First-principles data

We ran r2SCAN+SOC on electrons in antiperovskite Sr3SnO [Pm-3m] (remark: The undoped crystal's own electrons and holes change the coefficient by 10 μV/K or more up to 10¹⁹ per cm³ at 300 K, up to 10¹⁹ at 600 K and up to 10²⁰ at 900 K, and the second set's often at heavier doping and lower temperature too. Those values, of which some even have their sign reversed, hang on the gap, and on giving electrons and holes the same relaxation time. r2SCAN usually makes a gap too narrow. HSE06 gives these bands no gap) and found that its highest power factor over relaxation time (with a coefficient of at least 100 microvolt per K, 900 K) is 18 ×10¹⁰ W/(m K² s).
We ran HSE06+SOC on mobile holes (h⁺) in trigonal K2GeF6 (remark: The holes are so heavy that they may hop rather than move in bands, which the calculation assumes) and found that its highest power factor over relaxation time (300 K) is 16 ×10¹⁰ W/(m K² s), its highest power factor over relaxation time (600 K) is 16 ×10¹⁰ W/(m K² s) and its highest power factor over relaxation time (900 K) is 15 ×10¹⁰ W/(m K² s).
When holes in CuInS2 [Pna21] is calculated with HSE06+SOC, the highest power factor over relaxation time (with a coefficient of at least 100 microvolt per K, 300 K) is 9.7 ×10¹⁰ W/(m K² s).
When mobile holes (h⁺) in Ba2 O6 Ti1 Zr1 [Fm-3m, cubic] is calculated with HSE06+SOC, the highest power factor over relaxation time (300 K) is 36 ×10¹⁰ W/(m K² s), the highest power factor over relaxation time (600 K) is 69 ×10¹⁰ W/(m K² s) and the highest power factor over relaxation time (900 K) is 87 ×10¹⁰ W/(m K² s).
When mobile holes (h⁺) in S1 Se1 [C2, monoclinic] is calculated with HSE06+SOC, the highest power factor over relaxation time (300 K) is 12 ×10¹⁰ W/(m K² s), the highest power factor over relaxation time (600 K) is 32 ×10¹⁰ W/(m K² s) and the highest power factor over relaxation time (900 K) is 48 ×10¹⁰ W/(m K² s).
We ran r2SCAN+SOC on n-type conduction in F8 Hf1 Sn2 [C2/m, monoclinic] and found that its highest power factor over relaxation time (300 K) is 19 ×10¹⁰ W/(m K² s), its highest power factor over relaxation time (600 K) is 33 ×10¹⁰ W/(m K² s) and its highest power factor over relaxation time (900 K) is 41 ×10¹⁰ W/(m K² s).
When holes in Sn(PO4)F [Pnma] is calculated with r2SCAN+SOC, the highest power factor over relaxation time (300 K) is 15 ×10¹⁰ W/(m K² s), the highest power factor over relaxation time (600 K) is 18 ×10¹⁰ W/(m K² s) and the highest power factor over relaxation time (900 K) is 17 ×10¹⁰ W/(m K² s).
We ran r2SCAN+SOC on mobile holes (h⁺) in F4 Sn1 [I4/mmm, tetragonal] and found that its highest power factor over relaxation time (300 K) is 26 ×10¹⁰ W/(m K² s), its highest power factor over relaxation time (600 K) is 45 ×10¹⁰ W/(m K² s) and its highest power factor over relaxation time (900 K) is 51 ×10¹⁰ W/(m K² s).
We ran r2SCAN+SOC on n-type conduction in Ca2 O8 Pd3 [R-3m, rhombohedral] (remark: The undoped crystal's own electrons and holes change the coefficient by 10 μV/K or more up to 10¹⁸ per cm³ at 900 K, and the second set's often at heavier doping and lower temperature too. Those values hang on the gap, and on giving electrons and holes the same relaxation time. r2SCAN usually makes a gap too narrow. HSE06 gives these bands a gap of 2.78 eV) and found that its highest power factor over relaxation time (300 K) is 24 ×10¹⁰ W/(m K² s), its highest power factor over relaxation time (600 K) is 34 ×10¹⁰ W/(m K² s) and its highest power factor over relaxation time (900 K) is 37 ×10¹⁰ W/(m K² s).
When n-type conduction in S3 Sb2 [R-3m, rhombohedral] is calculated with r2SCAN+SOC (remark: The undoped crystal's own electrons and holes change the coefficient by 10 μV/K or more up to 10¹⁸ per cm³ at 600 K and up to 10¹⁹ at 900 K, and the second set's often at heavier doping and lower temperature too. Those values hang on the gap, and on giving electrons and holes the same relaxation time. r2SCAN usually makes a gap too narrow. HSE06 gives these bands a gap of 0.70 eV), the highest power factor over relaxation time (with a coefficient of at least 100 microvolt per K, 900 K) is 15 ×10¹⁰ W/(m K² s).
We ran HSE06+SOC on holes in SrGeO3 [Pm-3m] and found that its highest power factor over relaxation time (300 K) is 30 ×10¹⁰ W/(m K² s), its highest power factor over relaxation time (600 K) is 65 ×10¹⁰ W/(m K² s) and its highest power factor over relaxation time (900 K) is 89 ×10¹⁰ W/(m K² s).
We ran r2SCAN+SOC on n-type conduction in B1 O8 P2 Rb1 Zn1 [P-1, triclinic] and found that its highest power factor over relaxation time (300 K) is 3.1 ×10¹⁰ W/(m K² s), its highest power factor over relaxation time (600 K) is 8.6 ×10¹⁰ W/(m K² s) and its highest power factor over relaxation time (900 K) is 15 ×10¹⁰ W/(m K² s).
When n-type conduction in Hf1 O4 Ti1 [I4_1md, tetragonal] is calculated with r2SCAN+SOC, the highest power factor over relaxation time (300 K) is 34 ×10¹⁰ W/(m K² s), the highest power factor over relaxation time (600 K) is 45 ×10¹⁰ W/(m K² s) and the highest power factor over relaxation time (900 K) is 47 ×10¹⁰ W/(m K² s).
We ran r2SCAN+SOC on mobile holes (h⁺) in Al1 N3 Si1 Sr1 [P2_1, monoclinic] and found that its highest power factor over relaxation time (300 K) is 6.0 ×10¹⁰ W/(m K² s), its highest power factor over relaxation time (600 K) is 17 ×10¹⁰ W/(m K² s) and its highest power factor over relaxation time (900 K) is 28 ×10¹⁰ W/(m K² s).
When holes in RbNdTe2 [R-3m] is calculated with HSE06 hybrid DFT, the highest power factor over relaxation time (300 K) is 9.0 ×10¹⁰ W/(m K² s), the highest power factor over relaxation time (600 K) is 21 ×10¹⁰ W/(m K² s) and the highest power factor over relaxation time (900 K) is 33 ×10¹⁰ W/(m K² s).
When mobile holes (h⁺) in Au1 Ba1 Ga1 [P2_13, cubic] is calculated with r2SCAN+SOC (remark: The undoped crystal's own electrons and holes change the coefficient by 10 μV/K or more up to 10²¹ per cm³ at 300 K, up to 10²¹ at 600 K and up to 10²¹ at 900 K, and the second set's often at heavier doping and lower temperature too. Those values hang on the overlap, and on giving electrons and holes the same relaxation time. r2SCAN can close a real gap. HSE06 gives these bands no gap), the highest power factor over relaxation time (300 K) is 2.9 ×10¹⁰ W/(m K² s), the highest power factor over relaxation time (600 K) is 9.8 ×10¹⁰ W/(m K² s) and the highest power factor over relaxation time (900 K) is 15 ×10¹⁰ W/(m K² s).
We ran r2SCAN+SOC on mobile holes (h⁺) in Ag1 As3 Ge2 [Cc, monoclinic] (remark: The undoped crystal's own electrons and holes change the coefficient by 10 μV/K or more up to 10²⁰ per cm³ at 300 K, up to 10²⁰ at 600 K and up to 10²¹ at 900 K, and the second set's often at heavier doping and lower temperature too. Those values, of which some even have their sign reversed, hang on the overlap, and on giving electrons and holes the same relaxation time. r2SCAN can close a real gap. HSE06 gives these bands no gap) and found that its highest power factor over relaxation time (300 K) is 1.7 ×10¹⁰ W/(m K² s), its highest power factor over relaxation time (600 K) is 6.8 ×10¹⁰ W/(m K² s) and its highest power factor over relaxation time (900 K) is 12 ×10¹⁰ W/(m K² s).
We ran r2SCAN+SOC on n-type conduction in Ga3 Ta1 [I4/mmm, tetragonal] (remark: The undoped crystal's own electrons and holes change the coefficient by 10 μV/K or more up to 10²¹ per cm³ at 300 K, up to 10²¹ at 600 K and up to 10²¹ at 900 K, and the second set's often at heavier doping and lower temperature too. Those values hang on the overlap, and on giving electrons and holes the same relaxation time. HSE06 gives these bands no gap) and found that its highest power factor over relaxation time (300 K) is 9.0 ×10¹⁰ W/(m K² s), its highest power factor over relaxation time (600 K) is 28 ×10¹⁰ W/(m K² s) and its highest power factor over relaxation time (900 K) is 47 ×10¹⁰ W/(m K² s).
When n-type conduction in Al1 In3 Sb4 [P-43m, cubic] is calculated with r2SCAN+SOC (remark: The undoped crystal's own electrons and holes change the coefficient by 10 μV/K or more up to 10¹⁸ per cm³ at 900 K, and the second set's often at heavier doping and lower temperature too. Those values hang on the gap, and on giving electrons and holes the same relaxation time. r2SCAN usually makes a gap too narrow. HSE06 gives these bands a gap of 0.60 eV), the highest power factor over relaxation time (300 K) is 7.0 ×10¹⁰ W/(m K² s), the highest power factor over relaxation time (600 K) is 23 ×10¹⁰ W/(m K² s) and the highest power factor over relaxation time (900 K) is 46 ×10¹⁰ W/(m K² s).
We ran r2SCAN+SOC on holes in Ba3Ge6O9N4 [P3] (remark: The holes are so heavy that they may hop rather than move in bands, which the calculation assumes) and found that its highest power factor over relaxation time (300 K) is 5.7 ×10¹⁰ W/(m K² s), its highest power factor over relaxation time (600 K) is 4.6 ×10¹⁰ W/(m K² s) and its highest power factor over relaxation time (900 K) is 3.8 ×10¹⁰ W/(m K² s).
When n-type conduction in Ba4 Nb2 O9 [P-3m1, trigonal] is calculated with HSE06+SOC, the highest power factor over relaxation time (300 K) is 33 ×10¹⁰ W/(m K² s), the highest power factor over relaxation time (600 K) is 62 ×10¹⁰ W/(m K² s) and the highest power factor over relaxation time (900 K) is 80 ×10¹⁰ W/(m K² s).
When mobile holes (h⁺) in Al1 O4 W1 [C2/m, monoclinic] is calculated with HSE06+SOC (remark: The holes are so heavy that they may hop rather than move in bands, which the calculation assumes), the highest power factor over relaxation time (300 K) is 12 ×10¹⁰ W/(m K² s), the highest power factor over relaxation time (600 K) is 9.0 ×10¹⁰ W/(m K² s) and the highest power factor over relaxation time (900 K) is 6.8 ×10¹⁰ W/(m K² s).
When mobile holes (h⁺) in Bi5 Cu1 S8 [C2, monoclinic] is calculated with r2SCAN+SOC (remark: The undoped crystal's own electrons and holes change the coefficient by 10 μV/K or more up to 10²⁰ per cm³ at 300 K, up to 10²⁰ at 600 K and up to 10²¹ at 900 K, and the second set's often at heavier doping and lower temperature too. Those values, of which some even have their sign reversed, hang on the overlap, and on giving electrons and holes the same relaxation time. r2SCAN can close a real gap. HSE06 gives these bands a gap of 0.32 eV), the highest power factor over relaxation time (with a coefficient of at least 100 microvolt per K, 900 K) is 15 ×10¹⁰ W/(m K² s).
We ran r2SCAN+SOC on n-type conduction in Cd3 Hg1 O4 [Pmn2_1, orthorhombic] (remark: The undoped crystal's own electrons and holes change the coefficient by 10 μV/K or more up to 10¹⁹ per cm³ at 300 K, up to 10¹⁹ at 600 K and up to 10¹⁹ at 900 K, and the second set's often at heavier doping and lower temperature too. Those values hang on the gap, and on giving electrons and holes the same relaxation time. r2SCAN usually makes a gap too narrow. HSE06 gives these bands a gap of 0.56 eV) and found that its highest power factor over relaxation time (300 K) is 1.4 ×10¹⁰ W/(m K² s), its highest power factor over relaxation time (600 K) is 3.4 ×10¹⁰ W/(m K² s) and its highest power factor over relaxation time (900 K) is 6.8 ×10¹⁰ W/(m K² s).